{"formula": "ditungsten nitride", "sg": "P6_3/mmc, hexagonal", "case": "+4.5% isotropic strain within the (10-10) plane", "xc": "PET-MAD-S 1.6 (machine-learned potential)", "elastic strain energy [meV/atom]": 75.10, "mean biaxial stress (tension positive) [GPa]": 21.23}
{"formula": "thortveitite-type Sc2Ge2O7", "sg": "C2/m", "case": "+3% biaxial strain in the (100) plane, other dimensions held", "xc": "GGA-PBEsol", "elastic strain energy [meV/atom]": 20.96, "mean biaxial stress (tension positive) [GPa]": 8.568}
{"formula": "CoSb2-type iridium dinitride", "case": "-2.25% (100) biaxial strain, out-of-plane dimension fixed", "xc": "r²SCAN", "remark": "doubtful: two programs disagree under PBEsol", "elastic strain energy [meV/atom]": 31.57}
{"formula": "ordered ZnS0.6Te0.4", "sg": "C2, monoclinic", "case": "uniaxial strain ε = +1.5% along [010]", "xc": "Stillinger-Weber (force field)", "elastic strain energy [meV/atom]": 1.163, "σ_uniaxial (tensile > 0) [GPa]": 1.072}
{"formula": "PbAs", "sg": "C2/m, monoclinic", "case": "uniaxial strain ε = -4.5% along [001]", "xc": "r2SCAN+rVV10", "remark": "doubtful", "elastic strain energy [meV/atom]": 12.72}
{"formula": "Y4Sb3S", "sg": "Pmm2, orthorhombic", "case": "+1.5% isotropic strain within the (100) plane", "xc": "MACE-MPA-0 (machine-learned potential)", "elastic strain energy [meV/atom]": 4.314, "mean biaxial stress (tension positive) [GPa]": 1.574}
{"formula": "GeBiTe3", "sg": "R-3, rhombohedral", "case": "uniaxial strain ε = +3% along [1-100]", "xc": "r2SCAN+D3(BJ)", "elastic strain energy [meV/atom]": 4.100, "σ_uniaxial (tensile > 0) [GPa]": 1.275}
{"formula": "AuKPSe3", "sg": "C2/m, monoclinic", "case": "+2.4% axial strain along [100] at fixed cross-section", "xc": "r²SCAN", "elastic strain energy [meV/atom]": 1.120, "σ_uniaxial (tensile > 0) [GPa]": 0.575}
{"formula": "Al2CrTa3C2", "sg": "P3m1, trigonal", "case": "+3% (0001) biaxial strain, out-of-plane dimension fixed", "xc": "SevenNet-l3i5 (machine-learned potential)", "elastic strain energy [meV/atom]": 29.70, "mean biaxial stress (tension positive) [GPa]": 10.71}
{"formula": "ordered Sc0.25In0.25Al0.5N", "sg": "R-3m, rhombohedral", "case": "-1.2% isotropic strain within the (0001) plane", "xc": "DFT-LDA", "elastic strain energy [meV/atom]": 5.321, "mean biaxial stress (tension positive) [GPa]": -7.088}
{"formula": "zinc(II) oxide", "case": "-2.25% isotropic strain within the (10-10) plane", "xc": "r²SCAN", "elastic strain energy [meV/atom]": 6.907, "mean biaxial stress (tension positive) [GPa]": -4.103}
{"formula": "α-gallia", "sg": "R-3c, rhombohedral", "case": "+1% isotropic strain within the (10-10) plane", "xc": "GGA-PBEsol", "elastic strain energy [meV/atom]": 2.010, "mean biaxial stress (tension positive) [GPa]": 3.548}
{"formula": "chalcopyrite zinc silicon nitride", "case": "-1% isotropic strain within the (001) plane", "xc": "GGA-PBEsol", "elastic strain energy [meV/atom]": 2.031, "mean biaxial stress (tension positive) [GPa]": -2.885}
{"formula": "ordered Sn0.5Ge0.5Bi2Se4", "case": "nanosheet, under an in-plane biaxial strain of +1%", "xc": "r2SCAN+D3(BJ)", "elastic strain energy [meV/atom]": 1.349, "mean in-plane 2D stress (positive = tensile) [N/m]": 1.070}
{"formula": "AgAlS2", "sg": "P3m1", "case": "-1.5% biaxial strain in the (0001) plane", "xc": "r²SCAN", "elastic strain energy [meV/atom]": 4.367, "mean biaxial stress (tension positive) [GPa]": -2.612}
{"formula": "ordered W0.5Mo0.5Se0.25Te1.75", "sg": "Cm, monoclinic", "case": "+2% (100) biaxial strain, out-of-plane dimension fixed", "xc": "r2SCAN+rVV10", "elastic strain energy [meV/atom]": 9.905, "mean biaxial stress (tension positive) [GPa]": 3.132}
{"formula": "D019 SnTi3", "case": "uniaxial strain ε = +1.5% along [0001]", "xc": "GGA-PBEsol", "elastic strain energy [meV/atom]": 1.825, "σ_uniaxial (tensile > 0) [GPa]": 2.872}
{"formula": "zinc-blende ZnS", "case": "uniaxial strain ε = +3% along [110]", "xc": "PET-MAD-S 1.6 (machine-learned potential)", "elastic strain energy [meV/atom]": 4.589, "σ_uniaxial (tensile > 0) [GPa]": 2.602}
{"formula": "Zn2STe", "sg": "R3m", "case": "+3.6% shear strain between [0001] and [1-100]", "xc": "r2SCAN+rVV10", "elastic strain energy [meV/atom]": 2.385, "shear stress σ_s [GPa]": 0.907}
{"formula": "AuPTe", "sg": "Cm, monoclinic", "case": "uniaxial strain ε = -2.4% along [010]", "xc": "PET-OMat-S (machine-learned potential)", "remark": "doubtful: it relaxed to a cell whose proportions differ from the given one's by over 8%", "elastic strain energy [meV/atom]": 3.857, "σ_uniaxial (tensile > 0) [GPa]": -2.122}
{"formula": "ordered Ge0.5Si0.5O2", "sg": "P-42_1m, tetragonal", "case": "+1.6% isotropic strain within the (001) plane", "xc": "rigid-ion Morse (force field)", "elastic strain energy [meV/atom]": 6.060, "mean biaxial stress (tension positive) [GPa]": 6.554}
{"formula": "Na3TeF", "sg": "Pm-3m, cubic", "case": "-2.4% isotropic strain within the (001) plane", "xc": "r2SCAN+D3(BJ)", "elastic strain energy [meV/atom]": 6.655, "mean biaxial stress (tension positive) [GPa]": -2.241}
{"formula": "AlGa3BP5", "sg": "R3m, rhombohedral", "case": "-2.25% axial strain along [11-20] at fixed cross-section", "xc": "r²SCAN", "elastic strain energy [meV/atom]": 5.339, "σ_uniaxial (tensile > 0) [GPa]": -4.173}
{"formula": "2H-tungsten disulphide", "sg": "P6_3/mmc, hexagonal", "case": "+1.12% [11-20]/[0001] shear strain", "xc": "BEEF-vdW", "elastic strain energy [meV/atom]": 0.049, "shear stress σ_s [GPa]": 0.063}
{"formula": "NiCo4", "sg": "Immm, orthorhombic", "case": "+1.6% isotropic strain within the (100) plane", "xc": "PET-OMat-S (machine-learned potential)", "elastic strain energy [meV/atom]": 6.577, "mean biaxial stress (tension positive) [GPa]": 5.975}
{"formula": "Sb2Se2Te", "sg": "R-3m, rhombohedral", "case": "+1.5% [11-20]/[0001] shear strain", "xc": "DFT-LDA", "elastic strain energy [meV/atom]": 0.789, "shear stress σ_s [GPa]": 0.612}
{"formula": "Au3In", "sg": "Pmmn", "case": "+2.25% biaxial strain in the (001) plane", "xc": "SOGGA", "remark": "doubtful", "elastic strain energy [meV/atom]": 6.959}
{"formula": "Nb3Ta3As3Sb2P", "sg": "C2, monoclinic", "case": "-0.75% isotropic strain within the (001) plane", "xc": "HSE", "elastic strain energy [meV/atom]": 2.604, "mean biaxial stress (tension positive) [GPa]": -3.115}
{"formula": "In6P4AsSb", "sg": "P3m1, trigonal", "case": "-1% isotropic strain within the (0001) plane", "xc": "PET-MAD-S 1.6 (machine-learned potential)", "elastic strain energy [meV/atom]": 2.091, "mean biaxial stress (tension positive) [GPa]": -1.232}
{"formula": "InCuSSe", "sg": "I2_12_12_1, orthorhombic", "case": "uniaxial strain ε = -2.25% along [001]", "xc": "r²SCAN", "elastic strain energy [meV/atom]": 1.508, "σ_uniaxial (tensile > 0) [GPa]": -0.920}
{"formula": "CuNi5", "sg": "P-6m2, hexagonal", "case": "+1.5% isotropic strain within the (0001) plane", "xc": "MEAM (force field)", "elastic strain energy [meV/atom]": 5.834, "mean biaxial stress (tension positive) [GPa]": 5.395}
{"formula": "TiSi2C3", "sg": "P6_3mc, hexagonal", "case": "uniaxial strain ε = +1% along [0001]", "xc": "GGA-PBEsol", "elastic strain energy [meV/atom]": 1.317, "σ_uniaxial (tensile > 0) [GPa]": 3.838}